{"compound": "Hf3Ti", "space_group": "Pm-3m", "method": "PET-OMAD-S (machine-learned potential)", "bulk modulus [GPa]": 92}
{"compound": "B1 Ga1 P1 Sb1", "space_group": "P3m1, no. 156", "system": "uniaxially strained by -4.5% along [0001]", "method": "AM05", "volume [Å³ per atom]": 18.7}